* ReNbTe4 (space group P-6m2): rev-vdW-DF2 unit cell volume 155.5 Å³, number of formula units Z 1, volume per atom 25.92 Å³
* Ni4Al3Si (space group Im-3m): DFT-r2SCAN unit cell volume (16 atoms) 182.9 Å³
* AgNaF6 (space group R-3): DFT (LDA) unit cell volume (hexagonal axes, 24 atoms) 295.2 Å³
* InYLi2SeS3 (space group Pm): DFT-PBEsol unit cell volume (8 atoms) 157.2 Å³